* BeHgPb2S4 (space group P-42m): r²SCAN volume of the conventional unit cell (8 atoms) 211.2 Å³, volume per atom 26.40 Å³
* Y2LuHf3Ir6 (space group Immm): r2SCAN+SOC volume of the conventional unit cell 439.7 Å³, number of formula units Z 2
* WHf$_2$C$_3$ (space group P$\bar{3}$m1, #164): PET-OMat-S (machine-learned potential) volume of the conventional unit cell (Z = 1) 70.30 Å³
* Nb$_2$KRbO$_6$ (space group P4/mmm, #123): r²SCAN volume of the conventional unit cell (10 atoms) 129.8 Å³
* In$_4$Au$_2$EuCa (space group Amm2, #38): r²SCAN volume of the conventional unit cell 385.4 Å³, number of atoms in the cell 16
* Y$_5$Te$_7$ (space group C2/m, #12): r²SCAN volume of the conventional unit cell 775.9 Å³, number of formula units Z 2
* Rh2Pd (space group I4/mmm): r2SCAN+SOC volume of the conventional unit cell 84.89 Å³, number of formula units Z 2
* GeAs$_2$S$_2$Te$_2$ (space group I$\bar{4}$m2, #119): GGA-PBE volume of the conventional unit cell 335.0 Å³, number of atoms in the cell 14